BaAl2Ge2O8 feldspar, silicon replacing aluminum, Wyckoff site 8f, x = 0.08, y = 0.13, z = 0.53, optimal growth conditions for forming this defect / r2SCAN with HSE06 band edges / ΔEf(q = +1) with the Fermi energy at the VBM: -3.29 eV / ΔEf(q = -1) with the Fermi energy at the VBM: 7.19 eV
SmCoSb2 (P4/nmm), (100) surface, 4.3 Å film / DFT-r2SCAN (remark: doubtful) / surface energy γ: 0.73 J/m2
Ba3Te2O9 (P63/mmc) / DFT-r2SCAN / shear modulus G: 35.8 GPa / Young modulus: 92.8 GPa / ν: 0.30 / mass per unit volume: 6.27 g/cc / incompressibility K: 75.1 GPa / universal elastic anisotropy index: 0.43
KSeF6 (R-3m) / DFT-r2SCAN / energy above the convex hull: 48 meV atom⁻¹ / atomization energy per atom: 3.15 eV atom⁻¹ / mass per unit volume: 3.27 g/cc
LaNiRhSb2 (P4/nmm) / DFT-r2SCAN / shear modulus G: 46.0 GPa / Young modulus: 121 GPa / ν: 0.32 / mass per unit volume: 8.65 g/cc / incompressibility K: 111 GPa / universal elastic anisotropy index: 0.12
corundum-type In2O3 (R-3c) / r2SCAN+U / total magnetic moment per atom: 0.00 μB/atom
CaIr2Al9 (P6/mmm) / DFT-r2SCAN / atomic volume: 18.7 A^3/atom
NbRuIrCo (Pmmm), biaxial ε∥ = -1.6%, (001) plane / DFT-HSE06 / min. optical phonon freq. at Γ (imag. as negative): 160.3 cm⁻¹
ordered In1.5Ga0.5O3 (R-3), neutral indium vacancy, In-rich limit / DFT-r2SCAN / formation energy without structural relaxation: 10.17 eV / ΔM_tot: 1 μB
K2Pd (P6/mmm) / WC / formation energy per atom: 0.29 eV atom⁻¹
Sc2HfCo3 (P4/mmm) / DFT-r2SCAN / scandium electric field gradient (Vzz): -0.31 ×10²¹ V/m² / asymmetry parameter of the electric field gradient at Sc: 0.00 / Sc quadrupolar coupling constant CQ (absolute value): 1.67 MHz / highest nuclear quadrupole resonance frequency of scandium: 0.359 MHz / hafnium electric field gradient (Vzz): 3.90 ×10²¹ V/m² / asymmetry parameter of the electric field gradient at Hf: 0.00
MgCoGe (P4/nmm) / DFT-r2SCAN (remark: metallic, and in good metals electrons carry most of the heat) / electronic part of the thermal conductivity at 300 K derived from the electrical resistivity via the W–F law: 43 W/m-K / bulk-to-shear modulus ratio: 1.56 / longitudinal elastic wave velocity (vl): 5.37 km/s / transverse acoustic velocity: 3.16 km/s / average sound velocity: 3.50 km/s / Debye temperature θD: 422 K / minimum lattice thermal conductivity κ_min: 1.1 W/m-K
Ca3Zn4P2 (P-62m) / DFT-r2SCAN / average Ca Bader charge: 1.38 e / average Zn Bader charge: -0.23 e / average P Bader charge: -1.61 e
Ti5Ru6Sb (Immm) / DFT-r2SCAN / interband imaginary permittivity ε″ at 3 eV: 28 / interband imaginary permittivity ε″ at 5 eV: 14
Ca2Cu2Sn3 (C2/m) / DFT-r2SCAN / calcium electric field gradient (Vzz): 1.14 ×10²¹ V/m² / asymmetry parameter of the electric field gradient at Ca: 0.56 / Ca quadrupolar coupling constant CQ (absolute value): 1.13 MHz / highest nuclear quadrupole resonance frequency of calcium: 0.234 MHz / copper electric field gradient (Vzz): 1.09 ×10²¹ V/m² / asymmetry parameter of the electric field gradient at Cu: 0.12
As replacing Si at the interface between C49-TiSi2(010) and Si(001), 1.69×10¹⁴/cm² / DFT-HSE06 (remark: an idealized interface; the same calculation in r2SCAN failed its lab check) / electron injection barrier at the contact: 0.63 eV / p-type Schottky barrier height: 0.52 eV
La2RhCuAs2O2 (P-4m2) / DFT-r2SCAN / wavelength of the reflectance dip: 730 nm / reflectivity at the bottom of the spectral dip: 21 %
ordered Cd0.5Zn0.5Te (P-4m2), (112) facet, top layer Te, then CdZn / r2SCAN+rVV10 / outward displacement of the outermost Te atoms relative to the slab centre: 0.24 Å
Be2Ga2Al4O11 (C2/c) / DFT-PBEsol / compression modulus: 185 GPa
RbK2TlBr4 (P2/m) / DFT-PBEsol / G_VRH: 7.59 GPa / Hill-averaged Young's modulus: 19.71 GPa / Poisson's ratio νH in the Hill approximation: 0.298 / polycrystalline longitudinal elastic wave velocity vl: 2.591 km/s / S-wave velocity of the polycrystalline material: 1.391 km/s
NaAg5Br8 (I-4) / DFT-HSE06 / calculated band gap Eg: 0.00 eV
La4Au5Zn3 (Pm) / DFT-r2SCAN / plasma frequency ωp: 3.02 eV / rms electron group velocity at EF: 3.57 ×10⁵ m/s / ρ0 × λ: 22.0 ×10⁻¹⁶ Ω m² / lowest plasma frequency ωp: 2.59 eV / maximum plasma frequency: 3.35 eV / ρλ product along the best axis: 19.8 ×10⁻¹⁶ Ω m²
Sn5As4S (I4/mmm) / DFT-HSE06 / calculated band gap Eg: 0.00 eV
MgHfPt2Sb2 (I-42d), holes / HSE06+SOC / S (900 K, doping 1e+18 cm⁻³): 39 μV K⁻¹ / S (900 K, doping 1e+19 cm⁻³): 146 μV K⁻¹ / S (900 K, doping 1e+20 cm⁻³): 172 μV K⁻¹